Compound & Symmetry & Theory & Exothermicity of the CO2 uptake reaction [eV per molecule] & Relative mass taken up as CO2 in the first step [%] \\
\hline
PuLaBa2O6 & P21/c & r²SCAN & 2.26 & 11.7 \\
Sr2CrOsO6 & R-3 & r²SCAN & 1.33 & 11.4 \\